Within r²SCAN, trigonal Ba2Pd4AlSn (P-3m1) is found to have an orbital-resolved DOS at EF for Ba 5d (eV⁻¹ per Ba atom) of 0.48, an orbital-resolved DOS at EF for Pd 4d (eV⁻¹ per Pd atom) of 0.25, an orbital-resolved DOS at EF for Al 3p (eV⁻¹ per Al atom) of 0.67, an orbital-resolved DOS at EF for Sn 5s (eV⁻¹ per Sn atom) of 0.042 and an orbital-resolved DOS at EF for Sn 5p (eV⁻¹ per Sn atom) of 0.85.
Within r2SCAN+U, cubic Sr4CuFe3O12 (Im-3m) is found to have a closest Fe–O contact distance of 1.87 Å, a closest Cu–O contact distance of 1.96 Å and a closest Sr–O contact distance of 2.71 Å.
cubic LaPt3Se4 (Pm-3n) was studied in LDA, where its average volume per atom equals 20.8 Å^3/atom.
Within r²SCAN, tetragonal Sc5Ge2As (I4/mcm) is found to have an orbital-resolved DOS at EF for Sc 3d (eV⁻¹ per Sc atom) of 1.00, an orbital-resolved DOS at EF for Ge 4s (eV⁻¹ per Ge atom) of 0.007, an orbital-resolved DOS at EF for Ge 4p (eV⁻¹ per Ge atom) of 0.17, an orbital-resolved DOS at EF for As 4s (eV⁻¹ per As atom) of 0.006 and an orbital-resolved DOS at EF for As 4p (eV⁻¹ per As atom) of 0.044.
Within r²SCAN, orthorhombic NiSiTe (Pca2_1) (300 K) (remark: metallic, and in good metals electrons carry most of the heat; the lattice part leaves out scattering by electrons, so may be too high) is found to have a single-grain lattice thermal conductivity κl (a axis, 100 nm grain) of 5.1 W m-1 K-1, a single-grain lattice thermal conductivity κl (b axis, 100 nm grain) of 3.7 W m-1 K-1 and an intragranular κ_lat along the c axis (grain size 100 nm) of 6.2 W m-1 K-1.
trigonal ZnGa2ZrN4 (P3m1) was studied in DD-RSH-CAM with spin-orbit coupling, where its computed bandgap energy equals 3.18 eV.
Within r²SCAN, TiAlH6 (R-3) (on the lattice of CrAlH6) (remark: doubtful: the run may have ended in a false, metastable or unconverged electronic or spin state) is found to have a softest optical mode frequency at q = 0 (negative if unstable) of -613.5 1/cm.
Within r²SCAN, the 237Np Mössbauer resonance in hexagonal NpBr3 (P6_3/m) is found to have a neptunium isomer shift referenced to NpAl2 of 34 mm/s.
Within r2SCAN+rVV10, the (001) surface of CaSc3Ge4Te4 (P4mm) is found to have a surface formation energy of 0.45 J/m2.
Within r²SCAN, hexagonal ScZrPd4Ga2 (P-6m2) is found to have an EFG Vzz (Sc) of -2.43 ×10²¹ V/m², a ηQ(Sc) of 0.00, a modulus of the scandium nuclear quadrupole coupling e²Qq/h of 12.9 MHz, a highest Sc NQR frequency of 2.77 MHz, an EFG Vzz (Zr) of -5.45 ×10²¹ V/m² and a ηQ(Zr) of 0.00.
monoclinic As2SSe2 (C2/m) (pressurized to 0.5 GPa) was studied in r2SCAN+D3(BJ), where its 589 nm reflectivity equals 46.63 %, its index of refraction n for 589 nm light equals 4.634, its optical extinction coefficient at a wavelength of 589 nm equals 1.728, its index of refraction n for 193 nm light equals 1.274 and its optical extinction coefficient at a wavelength of 193 nm equals 2.058. As measured, As2SSe2 (amorphous) at ambient pressure has a refractive index of 2.7 (at 1550 nm).
Within PBEsol, a (100)-oriented surface of tetragonal Ag4Al5 (I4/mmm) (12.8-Å-thick slab) is found to have a surface formation energy of 0.97 J/m2.
Within r²SCAN, orthorhombic Y2NiSb (Amm2) is found to have a perceptual lightness L* of 75, an a* value of -3, a CIE b* of 9 and a metric chroma C*ab of 10.
BaRhIn (P213) was studied in r²SCAN, where its density of states at the Fermi energy equals 0.54 per eV per atom.
Within r2SCAN+U, SmCrO4 (I4122) is found to have an EFG Vzz (Cr) of 10.0 ×10²¹ V/m², a ηQ(Cr) of 0.01, a modulus of the chromium nuclear quadrupole coupling e²Qq/h of 36.3 MHz, a highest Cr NQR frequency of 18.1 MHz, an EFG Vzz (O) of -4.38 ×10²¹ V/m² and a ηQ(O) of 0.93.
YAg2ScO4 (Pbcm) was studied in r²SCAN, where its E_form equals -2.48 eV atom⁻¹.